Computed values

We ran r²SCAN+U+rVV10 on FeGa2O4 [Imma] and found that its unit cell volume is 289.8 Å³ and its number of atoms in the cell is 28.